Calculated properties

Calculations on orthorhombic CrGaSe3 (Cmc2_1, #36) with vdW-DF2 (remark: other calculations of this phase find no net moment) yield a net magnetisation of 3.0 μB per formula unit.

With r2SCAN meta-GGA, we obtain for elpasolite Cs2F6FeK a net magnetisation of 5.0 μB per formula unit.

With DFT (PBEsol), we obtain for hexagonal AsMn2Sb (P-6m2, #187) a net magnetisation of 5.91 μB per formula unit.

With r2SCAN meta-GGA, we obtain for rhombohedral B4CaGa3O12 (R32, #155) a net magnetisation of 1.0 μB per formula unit.

With r2SCAN meta-GGA, we obtain for wolframite-type O4ScTa a net magnetisation of 0.00 μB per formula unit.

Calculations on orthorhombic Ni2O12SbSc5 (I2_12_12_1, #24) with r2SCAN+U+rVV10 yield a net magnetisation of 0.00 μB per formula unit.

With r2SCAN+U, we obtain for orthorhombic FeMgMoO4 (Imma, #74) a net magnetisation of 0.00 μB per formula unit.

With HISS, we obtain for Nd2CuZn4Ga3 (P-4m2) (remark: another spin order may be lower) a net magnetisation of 6.33 μB per formula unit.

With r2SCAN meta-GGA, we obtain for orthorhombic AlFeNb (Imma, #74) a net magnetisation of 0.00 μB per formula unit.

Calculations on L21 Co2GeMn with BLYP yield a net magnetisation of 5.02 μB per formula unit.

With r2SCAN meta-GGA, we obtain for tetragonal Ba2Hg3Mg4Pt (P4mm, #99) a net magnetisation of 0.00 μB per formula unit.

Calculations on trigonal Cu2RbSbSe4 (P3_121, #152) with r2SCAN meta-GGA yield a net magnetisation of 0.00 μB per formula unit.

Calculations on Cu3Al2W2O12 (Pn-3) with r2SCAN+U yield a net magnetisation of 0.00 μB per formula unit.

Calculations on AcRhPO (P4/nmm) with r2SCAN meta-GGA yield a net magnetisation of 0.42 μB per formula unit.

With SOGGA, we obtain for Zr3Fe2Ir (P4/mmm) a net magnetisation of 1.00 μB per formula unit.

Calculations on tetragonal AgCuHgSnTe4 (I-4, #82) with r2SCAN+rVV10 yield a net magnetisation of 0.00 μB per formula unit.